DFT results

- potassium rhodium selenide (KRhSe2) (R3m, rhombohedral): mBEEF unit cell volume (hexagonal axes) 276.7 Å³, number of formula units Z 3, volume per atom 23.06 Å³
- silver gallium iodide (Ag3GaI4) (P1, triclinic): r²SCAN+rVV10 unit cell volume (Z = 10) 2586 Å³
- Hf3ZrCN3 (P4/mmm, tetragonal): MACE-MPA-0 (machine-learned potential) unit cell volume (8 atoms) 95.71 Å³
- lanthanum tin antimonide (La4SnSb2) (I-42d, tetragonal): DFT (r2SCAN) unit cell volume (28 atoms) 934.4 Å³, volume per atom 33.37 Å³
- SnSi11 (P3m1): DFT-PBEsol unit cell volume 252.5 Å³, number of atoms in the cell 12
- sodium cobalt gold oxide (NaCo2AuO4) (P-6m2, hexagonal): r²SCAN+U unit cell volume 81.36 Å³, number of formula units Z 1
- Mg2CdTeSe2 (Cc): DFT-PBEsol unit cell volume 694.0 Å³, number of formula units Z 4, volume per atom 28.92 Å³
- Rb6BaSi8O20 (P4/mbm, tetragonal): DFT (r2SCAN) unit cell volume (70 atoms) 1117 Å³, volume per atom 15.96 Å³
- calcium thorium fluoride (CaThF6) (P321, trigonal): r²SCAN+U unit cell volume 312.5 Å³, number of atoms in the cell 24, volume per atom 13.02 Å³
- tantalum niobium gold carbide (Ta2Nb4Au3C3) (C2/c, monoclinic): DFT (r2SCAN) unit cell volume 715.2 Å³, number of formula units Z 4
- CaCuSi3 (I4mm): N12 unit cell volume (10 atoms) 160.1 Å³
- intermetallic Zr8LiPdAg2 (I4/mmm, tetragonal): PET-OMat-S (machine-learned potential) unit cell volume 502.6 Å³, number of formula units Z 2
- CsCl-type ruthenium aluminide: BEEF-vdW unit cell volume (Z = 1) 27.26 Å³
- perovskite cesium calcium chloride: SCAN unit cell volume 156.9 Å³, number of atoms in the cell 5, volume per atom 31.38 Å³
- lutetium polonide (R-3m, rhombohedral): DFT (r2SCAN) unit cell volume (hexagonal axes) 181.1 Å³, number of atoms in the cell 6, volume per atom 30.18 Å³
- beta-copper pyrovanadate (C2/c, monoclinic): hybrid DFT (HSE06) (remark: not the ground state) unit cell volume (44 atoms) 596.9 Å³, volume per atom 13.57 Å³
- strontium nickel silicide (SrNi2Si2) (I4/mmm, tetragonal): DFT (r2SCAN) unit cell volume 166.1 Å³, number of atoms in the cell 10, volume per atom 16.61 Å³
- lithium platinum oxide (Li2PtO2) (Immm, orthorhombic): DFT (r2SCAN) unit cell volume (Z = 2) 105.2 Å³
- Sc2SeS (R-3m, rhombohedral): DFT (LDA) unit cell volume (hexagonal axes) 213.7 Å³, number of formula units Z 3
- gallium lead bromide (Ga2PbBr6) (R3, rhombohedral): rev-vdW-DF2 unit cell volume (hexagonal axes) 898.3 Å³, number of atoms in the cell 27, volume per atom 33.27 Å³
- Sn3Se4Te2 (P-3m1, trigonal): r²SCAN+rVV10 unit cell volume (9 atoms) 254.8 Å³
- ordered Hf0.5Zr0.5O2 (Pc, monoclinic): PET-OMAD-S (machine-learned potential) unit cell volume 137.6 Å³, number of atoms in the cell 12, volume per atom 11.47 Å³
- In3GaAl2As6 (Cm): DFT (r2SCAN) unit cell volume 611.8 Å³, number of atoms in the cell 24, volume per atom 25.49 Å³
- sodium copper mercury bromide (Na2CuHgBr6) (P1, triclinic): r²SCAN+U+rVV10 unit cell volume (Z = 1) 279.9 Å³, volume per atom 27.99 Å³